First-principles data

r2SCAN gives LiCuIn4 [I4/mcm] a cell volume V of 501.6 Å³, a number of atoms in the cell of 24 and a volume per atom of 20.90 Å³.
r2SCAN+rVV10 predicts that WO3 [P4mm] has a unit cell volume (4 atoms) of 55.28 Å³.
PW91 predicts that InAsCrO6 [P312] has a cell volume V (9 atoms) of 96.85 Å³ and a volume per atom of 10.76 Å³.
PBEsol gives Cr4Ru [I4/m] a unit cell volume of 116.5 Å³ and a number of atoms in the cell of 10.
r2SCAN predicts that Nb5Ru [P4/mmm] has a volume of the unit cell (6 atoms) of 103.2 Å³ and a volume per atom of 17.20 Å³.
PET-OMAD-S (machine-learned potential) predicts that KTlSe3 [Cmc2_1] has a cell volume V of 560.1 Å³ and a number of formula units Z of 4.
r2SCAN+rVV10 gives KYGe2Br8 [P-1] a unit-cell volume (12 atoms) of 401.9 Å³ and a volume per atom of 33.49 Å³.
PBEsol predicts that Ba3LaAu4 [P4/mmm] has a unit cell volume (8 atoms) of 231.3 Å³ and a volume per atom of 28.92 Å³.
r2SCAN predicts that KBiP2O7 [P2_1/c] has a volume of the unit cell (44 atoms) of 682.0 Å³.
PET-OMat-S (machine-learned potential) predicts that Ag2PbZrS4 [C2/m] has a conventional cell volume (16 atoms) of 374.7 Å³.
r2SCAN+rVV10 gives NaCl-type AgI a volume of the unit cell (Z = 4) of 223.6 Å³.
PBEsol+D3(BJ)-ATM predicts that sphalerite ZnTe has a unit cell volume of 216.0 Å³, a number of atoms in the cell of 8 and a volume per atom of 27.01 Å³.
PBEsol gives MgGeSSe [R3m] a unit cell volume (hexagonal axes) of 238.8 Å³ and a number of formula units Z of 3.
SevenNet-0 (machine-learned potential) predicts that ScSeS [P-1] has a cell volume (6 atoms) of 129.8 Å³.
MS-PBEl gives KHg2F5 [Immm] a cell volume V of 264.3 Å³ and a number of atoms in the cell of 16.
BLYP gives RbAgCaH4 [I4mm] a volume of the unit cell of 279.9 Å³, a number of atoms in the cell of 14 and a volume per atom of 20.00 Å³.
rVV10 gives ZnPSeS2 [P-1] a unit cell volume (Z = 2) of 214.7 Å³.
BEEF-vdW predicts that ordered Hf0.25Zr0.75CoNiIn [P-43m] (remark: doubtful) has a unit cell volume of 253.1 Å³, a number of atoms in the cell of 16 and a volume per atom of 15.82 Å³.
r2SCAN predicts that stillwellite-type CaBPO5 has a unit cell volume (24 atoms) of 255.7 Å³ and a volume per atom of 10.65 Å³.
PET-OMat-S (machine-learned potential) predicts that inverse Heusler Mn2CoSi [F-43m] has a cell volume (16 atoms) of 178.4 Å³.
r2SCAN gives MoPd3Si5 [P3m1] a unit cell volume (9 atoms) of 145.4 Å³ and a volume per atom of 16.15 Å³.
r2SCAN predicts that CdWSe4 [Pnc2] has a volume of the conventional unit cell (12 atoms) of 283.4 Å³.
PBEsol predicts that LaAgSeTe [R-3m] has a unit cell volume (hexagonal axes, 24 atoms) of 676.7 Å³.
r2SCAN predicts that CaPdSn2 [Cmcm] has a volume of the unit cell of 372.7 Å³ and a number of formula units Z of 4.
r2SCAN+D3(BJ) predicts that TlGaSSe [R3m] has a unit cell volume (hexagonal axes) of 615.0 Å³, a number of formula units Z of 6 and a volume per atom of 25.63 Å³.
SevenNet-0 (machine-learned potential) predicts that LaSnRuTiO6 [F-43m] has a unit-cell volume of 497.4 Å³ and a number of atoms in the cell of 40.
r2SCAN+rVV10 predicts that Cs2GeBr6 [Fm-3m] has a cell volume (Z = 4) of 1200 Å³ and a volume per atom of 33.34 Å³.
HSE06+D3 predicts that LaPtI [P-3m1] has a unit-cell volume (6 atoms) of 196.1 Å³.
r2SCAN gives AuZn11In [C2/m] a unit cell volume of 415.7 Å³ and a number of formula units Z of 2.
PBEsol gives Cr3FeCo4 [I4/mmm] (remark: doubtful) a cell volume V of 166.5 Å³ and a number of atoms in the cell of 16.
r2SCAN gives InMo3N5 [P-62m] a unit cell volume (Z = 6) of 638.3 Å³.
PBEsol gives MnMo3Co4 [I4/mmm] a volume of the unit cell (16 atoms) of 191.6 Å³.